Cl$_4$KNa$_3$ in #65 / r2SCAN+rVV10 / mean atomic volume 23.8 A^3/atom
Fe3Pt6MnNi2 in C2/m / HSE06 (remark: not the ground state) / mean atomic volume 14.2 A^3/atom
Pb$_4$Se$_4$TeZn in #107 / GFN1-xTB (tight binding) / mean atomic volume 26.4 A^3/atom
S$_4$Ta$_3$Te$_2$ in #156 / r2SCAN+rVV10 / mean atomic volume 22.3 A^3/atom